Fe5Ni in P4/mmm; r²SCAN; abs. cross section per particle volume (small sphere in water, 400–700 nm): 15 μm²/μm³; abs. cross section per particle volume (small sphere in water, 700–1350 nm): 5.8 μm²/μm³
Li$_4$TaNb$_3$O$_{12}$ in R3, no. 146; r²SCAN (remark: signs depend on the cell's orientation); piezoelectric charge coefficient d11: 0.3 pC/N; piezoelectric charge coefficient d14: 0.3 pC/N; piezoelectric charge coefficient d15: 61.4 pC/N; piezoelectric charge coefficient d22: -19.9 pC/N; piezoelectric charge coefficient d31: -0.6 pC/N; piezoelectric charge coefficient d33: 7.4 pC/N
LiZnVF$_6$ in P321, no. 150; r2SCAN+U; energy above the convex hull: 0.0 meV atom⁻¹; ρ$_{calc}$: 4.10 g/cm3
GdPtGe2 in Immm; r²SCAN; elastic shear modulus: 60.6 GPa; modulus of elasticity: 156 GPa; Poisson's coefficient ν: 0.28; ρ$_{calc}$: 10.6 g/cm3; inverse volume compressibility: 121 GPa; universal anisotropy: 0.35
VCrAlC in P$\bar{6}$m2, no. 187; r²SCAN (remark: metallic, and in good metals electrons carry most of the heat); B/G ratio: 1.23; longitudinal acoustic velocity: 8.33 km s⁻¹; shear sound velocity: 5.20 km s⁻¹; average acoustic velocity: 5.73 km s⁻¹; Debye characteristic temperature: 754 K; minimum lattice thermal conductivity: 2.0 W/mK
normal spinel magnesium orthotitanate, Al replacing Mg; r2SCAN with HSE06 band edges (remark: further charges may be stable); transition level ε(+/0) measured from the VBM: 5.33 eV; transition level ε(+/0) measured down from the CBM: 0.97 eV
CoFe3Sb2(PO4)6 in R3; r2SCAN+U; width of the fully spin-polarized energy window below the VBM: 0.01 eV; CBM offset between the two spin channels: 1.19 eV
YGdO$_3$ in Ia$\bar{3}$, no. 206, random alloy; r²SCAN; E$_{mix}$: 1.9 meV atom⁻¹; interaction parameter of mixing Ω$_{mix}$: 0.019 eV per shared site; spin magnetisation per atom: 0.00 μB per atom; ρ$_{calc}$: 6.37 g/cm3; relative excess volume V^E/V$_{Vegard}$: 0.0 %
Pt$_2$AuB$_2$ in I4/mmm, no. 139; r²SCAN; mean Bader charge on platinum atoms: -0.60 e; mean Bader charge on gold atoms: -0.26 e; mean Bader charge on boron atoms: 0.73 e
EuHf(BO3)2 in R-3; r²SCAN; density-of-states mass of conduction electrons: 1.9 mₑ; conduction band effective density of states N$_c$ at 300 K: 6.4e+19 per cm³; energy separation to the next conduction band of the same spin: 0.37 eV; opposite-spin CB edge relative to the overall CB minimum: 0.05 eV; ΔE to next VB (same spin): 0.00 eV
magnesium telluromolybdate (MgMoTeO$_6$) in P2$_1$2$_1$2, no. 18; r2SCAN+rVV10; elastic tensor component C$_{11}$: 172 GPa; elastic tensor component C$_{12}$: 73.1 GPa; elastic tensor component C$_{13}$: 34.4 GPa; elastic tensor component C$_{22}$: 167 GPa; elastic tensor component C$_{23}$: 14.1 GPa; elastic tensor component C$_{33}$: 86.1 GPa
CrCo$_5$Ga$_4$ in P4/mmm, no. 123; GGA-PBEsol; DOS within ~0.2 eV of E$_F$: 0.621 states/eV per atom; spin polarization near the Fermi level: 51.58 %; G$_{VRH}$: 80.37 GPa; Hill Young's modulus E$_H$: 213.3 GPa; C$_{11}$: 273.8 GPa; C$_{12}$: 162.2 GPa
SrRh$_5$P$_3$ in Cmcm, no. 63; r²SCAN; density of states at the Fermi level: 0.32 per eV per atom
La$_3$Pt$_8$Ge$_3$ in C2/m, no. 12; r²SCAN; abs. cross section per particle volume (small sphere in water, 400–700 nm): 15 μm²/μm³; abs. cross section per particle volume (small sphere in water, 700–1350 nm): 5.4 μm²/μm³
Zn$_2$BiSb$_3$ in P2$_1$/c, no. 14, (100)-oriented surface; r²SCAN; surface energy: 0.28 J m-2
CoPt$_3$ in R$\bar{3}$m, no. 166; r²SCAN; real relative permittivity (n² − k²) at 633 nm: -18; ε$_2$ at 633 nm: 21